Simulation summary

tetragonal Sc4SnSe3 [I4/mmm] | r2SCAN+rVV10 | volume of the conventional unit cell 344.0 Å³ | number of formula units Z 2
orthorhombic TiNbO4 [Cmmm] | DFT (PBE) | cell volume V 136.1 Å³ | number of atoms in the cell 12